| Compound | Symmetry | Theory | Volume of the conventional unit cell (Z = 1) [Å³] |
|---|---|---|---|
| Cu3LuP2 | P-3m1 | HSE06 | 88.53 |